{"compound": "PtSe2", "space_group": "No. 164", "method": "r2SCANh", "highest Γ-point phonon frequency including LO-TO splitting [1/cm]": 237}
{"compound": "GdFeO3-type TiYO3", "method": "revPBE+D3", "remark": "the same as without the splitting, since it is a metal in revPBE+D3", "highest Γ-point phonon frequency including LO-TO splitting [1/cm]": 536}